Simulation summary

Formula & Space group & System & Functional & Remark & Result \\
\hline
monoclinic Sn$_5$Zn$_2$Cd$_3$Cu$_{10}$S$_{20}$ & C2, no. 5 & - & HSE06 hybrid DFT & - & theoretical SOC-corrected band gap 1.12 eV \\
tetragonal Bi$_2$Hg & I4/mmm, no. 139 & - & r2SCAN+rVV10 & - & theoretical SOC-corrected band gap 0.00 eV \\
Ti6CrSb2 & P-62m & - & r2SCAN meta-GGA & - & theoretical SOC-corrected band gap 0.00 eV \\
LaPdAu2 & Pmmn & - & r2SCAN meta-GGA & - & theoretical SOC-corrected band gap 0.00 eV \\
hexagonal Yb$_5$Si$_3$ & P6$_3$/mcm, no. 193 & - & r2SCAN meta-GGA & - & theoretical SOC-corrected band gap 0.00 eV \\
ZnTe0.756Se0.244 & F-43m & random alloy & HSE06 hybrid DFT & - & theoretical SOC-corrected band gap 1.92 eV; theoretical band gap bowing parameter 1.10 eV \\
cubic Mn$_3$TlK$_4$Br$_{12}$ & Im$\bar{3}$m, no. 229 & - & r2SCAN+U+rVV10 & - & theoretical SOC-corrected band gap 0.19 eV \\
tetragonal GaIr$_2$BaGe & P4/nmm, no. 129 & - & r2SCAN meta-GGA & - & theoretical SOC-corrected band gap 0.00 eV \\
rhombohedral La$_8$P$_3$Te$_4$Se & R$\bar{3}$m, no. 166 & - & r2SCAN+rVV10 & - & theoretical SOC-corrected band gap 0.00 eV \\
monoclinic Cm$_3$SiS$_6$Cl & P2$_1$, no. 4 & - & r2SCAN meta-GGA & - & theoretical SOC-corrected band gap 2.18 eV \\
Rb4Ce3PuSe8 & R-3m & - & r2SCAN+rVV10 & - & theoretical SOC-corrected band gap 0.50 eV \\
cubic AuNi$_4$Dy & F$\bar{4}$3m, no. 216 & - & r2SCAN meta-GGA & 4f levels left out & theoretical SOC-corrected band gap 0.00 eV \\
triclinic Ta$_4$BaS$_8$ & P$\bar{1}$, no. 2 & - & HSE06 hybrid DFT & - & theoretical SOC-corrected band gap 0.00 eV \\
rhombohedral Hf$_3$PdS$_6$ & R$\bar{3}$, no. 148 & - & r2SCAN meta-GGA & - & theoretical SOC-corrected band gap 0.00 eV \\
monoclinic Au$_3$Cu$_2$ & C2/m, no. 12 & - & r2SCAN meta-GGA & - & theoretical SOC-corrected band gap 0.00 eV \\
Ce4AmN5 & I4/mmm & - & r2SCAN meta-GGA & - & theoretical SOC-corrected band gap 0.00 eV \\
rhombohedral UPa$_3$Rb$_2$O$_{12}$ & R$\bar{3}$m, no. 166 & - & r2SCAN meta-GGA & - & theoretical SOC-corrected band gap 0.00 eV \\